DFT results

Q: What does HSE06+SOC give for negative charge carriers (e⁻) in monoclinic Sr5Si2N6 in C2/c?
A: The highest power factor over relaxation time (300 K) is 2.6 ×10¹⁰ W/(m K² s) and the highest power factor over relaxation time (600 K) is 6.6 ×10¹⁰ W/(m K² s).

Task: estimate the HSE06+SOC result for electrons in Ba2Sn in Pnma.
Answer: highest power factor over relaxation time (300 K) 4.2 ×10¹⁰ W/(m K² s), highest power factor over relaxation time (600 K) 11 ×10¹⁰ W/(m K² s) and highest power factor over relaxation time (900 K) 19 ×10¹⁰ W/(m K² s)

Task: estimate the HSE06+SOC result for negative charge carriers (e⁻) in trigonal BaCa2MgSi2O8 in P-3.
Answer: highest power factor over relaxation time (300 K) 2.6 ×10¹⁰ W/(m K² s), highest power factor over relaxation time (600 K) 7.7 ×10¹⁰ W/(m K² s) and highest power factor over relaxation time (900 K) 14 ×10¹⁰ W/(m K² s)

Task: estimate the r2SCAN+SOC result for p-type carriers in orthorhombic InAl2N3 in Cmc2_1.
Answer: highest power factor over relaxation time (300 K) 32 ×10¹⁰ W/(m K² s), highest power factor over relaxation time (600 K) 61 ×10¹⁰ W/(m K² s) and highest power factor over relaxation time (900 K) 73 ×10¹⁰ W/(m K² s)

Task: estimate the HSE06+SOC result for negative charge carriers (e⁻) in tetragonal Zr2FePdBi2 in I-42d.
Answer: highest power factor over relaxation time (300 K) 6.5 ×10¹⁰ W/(m K² s), highest power factor over relaxation time (600 K) 25 ×10¹⁰ W/(m K² s) and highest power factor over relaxation time (900 K) 46 ×10¹⁰ W/(m K² s)

Q: What does HSE06+SOC give for p-type carriers in monoclinic RbScCr2O8 in C2/m?
A: The highest power factor over relaxation time (300 K) is 9.1 ×10¹⁰ W/(m K² s), the highest power factor over relaxation time (600 K) is 16 ×10¹⁰ W/(m K² s) and the highest power factor over relaxation time (900 K) is 19 ×10¹⁰ W/(m K² s).

Q: What does HSE06+SOC give for p-type carriers in orthorhombic Sr3GeO in Imma?
A: The highest power factor over relaxation time (300 K) is 5.2 ×10¹⁰ W/(m K² s), the highest power factor over relaxation time (600 K) is 17 ×10¹⁰ W/(m K² s) and the highest power factor over relaxation time (900 K) is 31 ×10¹⁰ W/(m K² s).

Task: estimate the HSE06+SOC result for electrons in alpha-HgI2 in P42/nmc.
Answer: highest power factor over relaxation time (300 K) 1.8 ×10¹⁰ W/(m K² s), highest power factor over relaxation time (600 K) 5.9 ×10¹⁰ W/(m K² s) and highest power factor over relaxation time (900 K) 13 ×10¹⁰ W/(m K² s)

Q: What does r2SCAN+SOC give for holes in Bi3O4F in P2/c?
A: The highest power factor over relaxation time (300 K) is 6.9 ×10¹⁰ W/(m K² s), the highest power factor over relaxation time (600 K) is 13 ×10¹⁰ W/(m K² s) and the highest power factor over relaxation time (900 K) is 17 ×10¹⁰ W/(m K² s).

Q: What does HSE06+SOC give for negative charge carriers (e⁻) in orthorhombic CaThBr6 in Pmma?
A: The highest power factor over relaxation time (300 K) is 4.4 ×10¹⁰ W/(m K² s), the highest power factor over relaxation time (600 K) is 6.9 ×10¹⁰ W/(m K² s) and the highest power factor over relaxation time (900 K) is 8.0 ×10¹⁰ W/(m K² s).

Q: What does HSE06+SOC give for p-type carriers in tetragonal Ag2BeSiSe4 in I-4?
A: The highest power factor over relaxation time (300 K) is 27 ×10¹⁰ W/(m K² s), the highest power factor over relaxation time (600 K) is 50 ×10¹⁰ W/(m K² s) and the highest power factor over relaxation time (900 K) is 60 ×10¹⁰ W/(m K² s).

Q: What does r2SCAN+SOC give for p-type carriers in α-hexacelsian (BaAl2Si2O8) (remark: The holes are so heavy that they may hop rather than move in bands, which the calculation assumes)?
A: The highest power factor over relaxation time (300 K) is 13 ×10¹⁰ W/(m K² s), the highest power factor over relaxation time (600 K) is 14 ×10¹⁰ W/(m K² s) and the highest power factor over relaxation time (900 K) is 15 ×10¹⁰ W/(m K² s).

Task: estimate the HSE06+SOC result for negative charge carriers (e⁻) in β-SrCN2 in R-3m.
Answer: highest power factor over relaxation time (300 K) 3.2 ×10¹⁰ W/(m K² s), highest power factor over relaxation time (600 K) 9.0 ×10¹⁰ W/(m K² s) and highest power factor over relaxation time (900 K) 16 ×10¹⁰ W/(m K² s)

Task: estimate the r2SCAN+SOC result for holes in Ba2LaSnS5 in Cmc21 (remark: The undoped crystal's own electrons and holes change the coefficient by 10 μV/K or more up to 10²¹ per cm³ at 300 K, up to 10²¹ at 600 K and up to 10²¹ at 900 K, and the second set's often at heavier doping and lower temperature too. Those values, of which some even have their sign reversed, hang on the overlap, and on giving electrons and holes the same relaxation time. r2SCAN can close a real gap. HSE06 gives these bands no gap).
Answer: highest power factor over relaxation time (300 K) 0.057 ×10¹⁰ W/(m K² s), highest power factor over relaxation time (600 K) 0.12 ×10¹⁰ W/(m K² s) and highest power factor over relaxation time (900 K) 0.27 ×10¹⁰ W/(m K² s)

Task: estimate the r2SCAN+SOC result for negative charge carriers (e⁻) in orthorhombic CuInSeS in I2_12_12_1 (remark: The undoped crystal's own electrons and holes change the coefficient by 10 μV/K or more up to 10¹⁸ per cm³ at 600 K and up to 10¹⁹ at 900 K, and the second set's often at heavier doping and lower temperature too. Those values hang on the gap, and on giving electrons and holes the same relaxation time. r2SCAN usually makes a gap too narrow. HSE06 gives these bands a gap of 0.97 eV).
Answer: highest power factor over relaxation time (300 K) 0.79 ×10¹⁰ W/(m K² s), highest power factor over relaxation time (600 K) 2.4 ×10¹⁰ W/(m K² s) and highest power factor over relaxation time (900 K) 4.9 ×10¹⁰ W/(m K² s)

Task: estimate the r2SCAN+SOC result for negative charge carriers (e⁻) in monoclinic ordered CuGaTe0.5Se1.5 in C2 (remark: The undoped crystal's own electrons and holes change the coefficient by 10 μV/K or more up to 10¹⁸ per cm³ at 900 K, and the second set's often at heavier doping and lower temperature too. Those values hang on the gap, and on giving electrons and holes the same relaxation time. r2SCAN usually makes a gap too narrow. HSE06 gives these bands a gap of 1.22 eV).
Answer: highest power factor over relaxation time (300 K) 1.0 ×10¹⁰ W/(m K² s), highest power factor over relaxation time (600 K) 3.5 ×10¹⁰ W/(m K² s) and highest power factor over relaxation time (900 K) 11 ×10¹⁰ W/(m K² s)